Computed values

| Formula | Symmetry | Theory | Result |
|---|---|---|---|
| VFe4Ni3 intermetallic | Immm | r2SCAN | volume scaling exponent of the magnetic moment 0.77; incompressibility K 182 GPa |
| barium nickel uranium oxide (Ba2NiUO6) | Fm-3m | Boltzmann equation in r2SCAN+U | coherence fraction κ_C/κ_L at room temperature (r2SCAN+U, BTE) 8.00 %; average phonon linewidth-to-frequency ratio at room temperature from the Boltzmann transport equation with r2SCAN+U 2.50 % |